Calculated properties

- Zr4Hf2C3Sb3 (C2/c, No. 15): r2SCAN meta-GGA states at the Fermi level 0.46 per eV per atom
- SrAg (Cmcm): r2SCAN meta-GGA states at the Fermi level 0.61 per eV per atom
- W5Nb4 (I4/mmm, No. 139): r2SCAN meta-GGA states at the Fermi level 0.52 per eV per atom
- Mg8Pd2Ag (Cm): r2SCAN meta-GGA states at the Fermi level 0.33 per eV per atom
- GaNi6Ta (P-6m2, No. 187): r2SCAN meta-GGA states at the Fermi level 0.42 per eV per atom
- Mg4Ta3NbN8 (R-3m): r2SCAN meta-GGA states at the Fermi level 0.28 per eV per atom
- La4SiSe2S (P2/m, No. 10): r2SCAN+rVV10 states at the Fermi level 0.41 per eV per atom
- Au2S (gold(I) sulfide) (P4/nmm, No. 129): r2SCAN+rVV10 states at the Fermi level 0.006 per eV per atom
- Sr2Pd6AuSb (C2/m): r2SCAN meta-GGA states at the Fermi level 0.36 per eV per atom
- In5IrPu (P4/mmm, No. 123): r2SCAN meta-GGA states at the Fermi level 0.52 per eV per atom
- SrPt5As2 (Immm): r2SCAN meta-GGA states at the Fermi level 0.67 per eV per atom
- Ni2TiY (P4/mmm, No. 123): r2SCAN meta-GGA states at the Fermi level 0.65 per eV per atom
- IrFe8Zr3 (R3m, No. 160): r2SCAN meta-GGA states at the Fermi level 0.72 per eV per atom
- Ga2ZnLa (Pnma, No. 62): r2SCAN meta-GGA states at the Fermi level 0.37 per eV per atom
- IrCo2 (P6/mmm, No. 191): r2SCAN meta-GGA states at the Fermi level 0.61 per eV per atom
- GaCu4Zr (F-43m, No. 216): r2SCAN meta-GGA states at the Fermi level 0.56 per eV per atom
- PuTlCsTe3 (P21/m, No. 11): r2SCAN+rVV10 states at the Fermi level 0.37 per eV per atom
- CrW4V4 (I4/mmm, No. 139): r2SCAN meta-GGA states at the Fermi level 0.79 per eV per atom
- ZnIr4Zr2Sc (R-3m, No. 166): r2SCAN meta-GGA states at the Fermi level 0.44 per eV per atom
- Sn3Rh9Y3As2 (P-62m, No. 189): r2SCAN meta-GGA states at the Fermi level 0.41 per eV per atom
- CsCl-type ZnTb: r2SCAN meta-GGA states at the Fermi level 0.98 per eV per atom
- Hf3Se (I-4, No. 82): r2SCAN meta-GGA states at the Fermi level 0.61 per eV per atom
- Ga3MnZr3Ge2 (P-62m, No. 189): r2SCAN meta-GGA states at the Fermi level 0.34 per eV per atom
- Sr2PdAuSb2 (P-6m2): r2SCAN+rVV10 states at the Fermi level 0.21 per eV per atom
- Pt3IrCa2Si4 (P-4m2, No. 115): r2SCAN meta-GGA states at the Fermi level 0.29 per eV per atom
- Pt8Pd2Co (C2/m, No. 12): r2SCAN meta-GGA states at the Fermi level 1.22 per eV per atom
- Sr2CaMg3Sn4 (P-4m2): r2SCAN meta-GGA states at the Fermi level 0.29 per eV per atom
- Ti3Fe8In (R3m): r2SCAN meta-GGA states at the Fermi level 0.50 per eV per atom
- Cu2MgCaSi2 (P-3m1, No. 164): r2SCAN meta-GGA states at the Fermi level 0.32 per eV per atom
- Ni2EuP2 (I4/mmm, No. 139): r2SCAN meta-GGA states at the Fermi level 0.62 per eV per atom
- Zr2Au2Zn15 (R-3m): r2SCAN meta-GGA states at the Fermi level 0.25 per eV per atom
- GaCr4Mo (F-43m, No. 216): r2SCAN meta-GGA states at the Fermi level 0.56 per eV per atom